| compound | space group | method | g(EF) [per eV per atom] |
|---|---|---|---|
| CaYIn4 | Pmmm | r2SCAN | 0.45 |
| Na2MnTiS4 | P2/m, monoclinic | r2SCAN | 0.17 |
| HfZrTiNi2Pd2As4 | Pm, monoclinic | r2SCAN | 0.12 |
| YCo4In | F-43m, cubic | r2SCAN | 1.15 |
| Y4SnGeN2 | P-6m2, hexagonal | r2SCAN | 0.27 |
| Ba2MgPt3Sn4 | P-4m2, tetragonal | r2SCAN | 0.45 |
| RhSi4P4 | P1 | r2SCAN | 0.39 |
| SrMg | Pm-3m, cubic | r2SCAN | 0.89 |
| Y3Pt7Si4 | C2/m, monoclinic | r2SCAN | 0.33 |
| NiRh3Pt12 | P4/mmm, tetragonal | r2SCAN | 1.29 |
| PtAg3Au12 | P4/mmm | r2SCAN | 0.26 |
| LuOs2Si2 | I4/mmm, tetragonal | r2SCAN | 0.53 |
| BaMg5Si3 | Cmcm, orthorhombic | r2SCAN | 0.025 |
| HoCuPb | P6_3/mmc, hexagonal | r2SCAN | 0.30 |
| Sc2Zr5In | Amm2, orthorhombic | r2SCAN | 1.15 |
| SrCaIrSi | R3m, rhombohedral | r2SCAN+rVV10 | 0.85 |
| D019 Mg3Al | - | r2SCAN | 0.47 |
| Y2ScZn | Imm2 | r2SCAN | 0.95 |
| La3PtCu3 | Imm2 | r2SCAN | 0.83 |
| Pd5AgAl6 | P2/m, monoclinic | r2SCAN | 0.27 |
| Mn6FeIr | P4/mmm, tetragonal | r2SCAN | 0.41 |
| BaCuZn2 | R-3m | r2SCAN | 0.63 |
| Cr4ZnGeN2 | P-6m2, hexagonal | r2SCAN | 0.54 |
| Y6CO2N2 | C2/m, monoclinic | r2SCAN | 0.25 |